When monoclinic niobium molybdenum cobalt silicide (NbMo3Co4Si4) [Pm, No. 6] is calculated with r2SCAN meta-GGA (remark: the magnetic order is undecided), the largest atomic moment is 0.64 μB, the magnetisation is 0.19 T, the size of the spin polarisation at Fermi level is 16 % and the lead of parallel spins over the best other order is 0.0 meV per magnetic atom.
When P in place of Si at the interface of Ti(0001) on 4H-SiC(0001) (0.76×10¹⁴ per cm²) is calculated with r2SCAN meta-GGA (remark: an idealized interface; this method failed its lab check on Si and Ge), the shift of the electron barrier (doped less clean) is -0.09 eV.
We ran r2SCAN meta-GGA on Cr3RhP4 [Pm] and found that its magnetisation is 0.32 T and its spin polarisation at Fermi level is 58 %.
We ran r2SCAN+rVV10 on orthorhombic yttrium cobalt telluride (Y5Co2Te2) [Cmcm, No. 63] and found that its formation energy is -0.8 eV per atom.
We ran r2SCAN+rVV10 with HSE06 band edges on cubic sodium telluride (110) covered by monoclinic molybdenum dioxide (10-1), coincidence cell 2 (remark: this method failed a lab check: a barrier's change between two metals on one substrate) and found that its electron barrier is 2.52 eV and its hole barrier is 0.200 eV.
We ran r2SCAN with spin–orbit coupling on electrons in Zr3N4 [Fd-3m] (remark: The undoped crystal's own electrons and holes change the coefficient by 10 μV/K or more up to 10¹⁸ per cm³ at 900 K, and the second set's often at heavier doping and lower temperature too. Those values hang on the gap, and on giving electrons and holes the same relaxation time. r2SCAN usually makes a gap too narrow. HSE06 gives these bands a gap of 1.59 eV) and found that its Seebeck coefficient at 600 K (doping 1e+18 per cm³) is -518 μV/K, its Seebeck coefficient at 600 K (doping 1e+19 per cm³) is -322 μV/K, its Seebeck coefficient at 600 K (doping 1e+20 per cm³) is -144 μV/K and its Seebeck coefficient at 600 K (doping 1e+21 per cm³) is -45 μV/K.
When monoclinic La3B2C2N2 [C2/m, No. 12] (+1% isotropic strain within the (100) plane) is calculated with HSE06 hybrid DFT, the calculated band gap is 0.0 eV.
When monoclinic RbNbO(P2O7) [P21/c, No. 14] is calculated with r2SCAN meta-GGA, the electrons per atom (filled shells, O 2p) is 5.0 and the band centre from the valence band top (filled shells, O 2p) is -2.48 eV.
When monoclinic rubidium strontium zinc bromide (RbSrZnBr5) [C2/c, No. 15] is calculated with r2SCAN+rVV10 shifted to the HSE06 gap, the refractive index at 589 nm (nearly perpendicular to the bc plane) is 1.73, the refractive index at 589 nm (along b) is 1.74 and the refractive index at 589 nm (at 7° from c) is 1.74.
We ran r2SCAN meta-GGA on orthorhombic LuBiTeO6 [P212121, No. 19] and found that its net magnetic moment is 0.0 μB per atom.
We ran HSE06 hybrid DFT on the (10-10) face of 4H-SiC (terminated by SiC over Si2C2, from the bulk band edges) and found that its surface ionization energy is 6.2 eV. When SiC (phase not stated) is measured, the surface ionisation energy is 6.46 eV (p-type; sum of electron affinity and band gap).
We ran r2SCAN meta-GGA on BaN2 [C2/c] and found that its density is 4.93 g/cm³, its cohesive energy is 4.55 eV/atom and its states at Fermi level is 0.213 per eV per atom.
When the (110) face of cubic Mg-Rh-Pd-Zn compound MgRhPdZn [F-43m, No. 216] (8.6 Å thick) is calculated with vdW-DF-C09 (remark: doubtful), the density of states within about 0.2 eV of the Fermi level is 0.320 states/eV per atom.
We ran r2SCAN+rVV10 on orthorhombic Au2GeTe3 [Cmc21, No. 36] and found that its mean Bader charge (Au) is -0.26 e, its mean Bader charge (Ge) is 0.40 e and its mean Bader charge (Te) is 0.04 e.
We ran Boltzmann equation in r2SCAN+rVV10 on tetragonal magnesium cadmium tin arsenide (MgCdSn2As4) [I-4, No. 82] and found that its share of the lattice thermal conductivity that is tunnelling between modes at 300 K by the Boltzmann equation in r2SCAN is 0.85 %, its ratio of the best direction's lattice thermal conductivity to the worst's at 300 K by the Boltzmann equation in r2SCAN is 1.04, its lattice thermal conductivity in its worst direction at 300 K by the Boltzmann equation in r2SCAN is 7.31 W/(m K), its mean width of the phonons, as a share of their frequency, at 300 K by the Boltzmann equation in r2SCAN is 0.97 % and its mean lattice thermal conductivity at 300 K by the Boltzmann equation in r2SCAN is 7.52 W/(m K).
We ran r2SCAN+rVV10 with HSE06 band edges on cubic rubidium chloride (100) covered by tetragonal titanium aluminide (001), coincidence cell 2 (remark: this method failed a lab check: a barrier's change between two metals on one substrate) and found that its electron barrier is 1.12 eV and its hole barrier is 5.18 eV.
We ran r2SCAN+rVV10 on a-ZTO (Sn:Zn = 71:29) (remark: a learned potential made the glass) and found that its density is 6.420 g/cm³, its Young's modulus is 123.437 GPa, its mean coordination of the cations is 5.532, its mean bond length is 2.055 Å and its formation energy is -1.718 eV/atom.
We ran r2SCAN meta-GGA on HgZn3O4 [Pmn21] and found that its energy above hull is 54 meV/atom, its cohesive energy is 3.30 eV/atom, its density is 7.33 g/cm³ and its formation energy with spin-orbit coupling is -1.273 eV/atom.
When a Se-site vacancy (V_Se) in monoclinic LiAsSe2 [Cc, No. 9] (4a (0.01, 0.26, 0.52)) is calculated with HSE06 hybrid DFT (remark: further charges may be stable), the transition level above valence band (+2/+1) is 0.59 eV and the transition level below conduction band (+2/+1) is 0.69 eV.
When tetragonal ordered ZnS0.75Se0.25 [I4/mmm, No. 139] is calculated with HSE06 hybrid DFT, the lowest optical phonon at the zone centre (negative if imaginary) is -41.56 cm⁻¹.
When the nickel disilicide (110)/single-layer germanium monosulfide contact is calculated with r2SCAN+rVV10, the unrelaxed work of separation is 0.568 J/m², the spacing is 2.835 Å, the work function of the contact is 4.911 eV and the change of vacuum level on adding the sheet is -0.437 eV.
We ran r2SCAN meta-GGA on the (110) face of tetragonal Ga2GeTe [I-42d, No. 122] (12.6 Å thick) and found that its surface electron affinity is 4.0 eV.
When the hexagonal thallium indium disulfide (0001)/tetragonal barium titanate (100) heterointerface is calculated with r2SCAN+rVV10 with HSE06 band edges, the valence offset (film less substrate) is 3.01 eV and the conduction offset (film less substrate) is 0.510 eV.
When monoclinic strontium scandium vanadium oxide (Sr2ScV2O9) [P21/m, No. 11] is calculated with r2SCAN+U (remark: the magnetic order is undecided), the largest atomic moment is 0.75 μB, the magnetisation is 0.06 T and the lead of parallel spins over the best other order is 0.0 meV per magnetic atom.
When Zr3Zn4 [I4/mmm] is calculated with r2SCAN meta-GGA, the electrons per atom (filled shells, Zr 4d) is 3.4, the band centre from the Fermi level (filled shells, Zr 4d) is -1.52 eV, the electrons per atom (filled shells, Zn 3d) is 10 and the band centre from the Fermi level (filled shells, Zn 3d) is -7.50 eV.
We ran r2SCAN with spin–orbit coupling on monoclinic strontium calcium phosphide (Sr2Ca3P4) [P21/c, No. 14] (remark: The undoped crystal's own electrons and holes change the coefficient by 10 μV/K or more up to 10¹⁹ per cm³ at 900 K, and the second set's often at heavier doping and lower temperature too. Those values hang on the gap, and on giving electrons and holes the same relaxation time. r2SCAN usually makes a gap too narrow. HSE06 gives these bands a gap of 1.53 eV) and found that its undoped conductivity over relaxation time (best conducting, 600 K) is 0.00079 ×10¹⁸ per Ω m s, its undoped conductivity over relaxation time (best conducting, 900 K) is 0.046 ×10¹⁸ per Ω m s, its undoped conductivity over relaxation time (second, 600 K) is 0.00051 ×10¹⁸ per Ω m s, its undoped conductivity over relaxation time (second, 900 K) is 0.031 ×10¹⁸ per Ω m s, its undoped conductivity over relaxation time (third, 600 K) is 0.00024 ×10¹⁸ per Ω m s and its undoped conductivity over relaxation time (third, 900 K) is 0.012 ×10¹⁸ per Ω m s.
We ran r2SCAN meta-GGA on tetragonal Mg-Ta-Pt compound MgTa4Pt5 [P4/mmm, No. 123] and found that its absorption of a small sphere in water (400 to 700 nm) is 15 μm²/μm³ and its absorption of a small sphere in water (700 to 1350 nm) is 3.9 μm²/μm³.
We ran r2SCAN meta-GGA on tetragonal potassium rhodium phosphide (KRh2P2) [I4/mmm, No. 139] and found that its resistivity at 300 K is 20 μΩ cm.
We ran r2SCAN with spin–orbit coupling on conduction-band electrons in monoclinic Tl3BSe3 [P21/m, No. 11] (remark: The undoped crystal's own electrons and holes change the coefficient by 10 μV/K or more up to 10¹⁸ per cm³ at 900 K, and the second set's often at heavier doping and lower temperature too. Those values hang on the gap, and on giving electrons and holes the same relaxation time. r2SCAN usually makes a gap too narrow. HSE06 gives these bands a gap of 1.10 eV) and found that its highest power factor over relaxation time (300 K) is 10 ×10¹⁰ W/(m K² s), its highest power factor over relaxation time (600 K) is 24 ×10¹⁰ W/(m K² s) and its highest power factor over relaxation time (900 K) is 38 ×10¹⁰ W/(m K² s).
When RhPdPt [Pmmn] is calculated with r2SCAN meta-GGA, the plasma frequency is 6.26 eV, the rms Fermi velocity is 3.75 ×10⁵ m/s, the resistivity times mean free path is 5.53 ×10⁻¹⁶ Ω m², the lowest plasma frequency is 5.58 eV, the highest plasma frequency is 6.60 eV and the resistivity times mean free path along best axis is 4.93 ×10⁻¹⁶ Ω m².
When L10 PdZn [P4/mmm] is calculated with r2SCAN meta-GGA, the unscreened plasma energy of free electrons is 7.46 eV, the least unscreened plasma energy over polarisations is 6.29 eV, the plasmonic quality −ε1/ε2 at 633 nm is 0.77, the sunlight absorbed by an opaque piece is 30 %, the daylight through a 10 nm film is 42 % and the width of hyperbolic range is 0.00 eV.
When monoclinic Ag2CdSnSe2S2 [Pm, No. 6] is calculated with HSE06 hybrid DFT, the calculated least direct gap is 0.52 eV.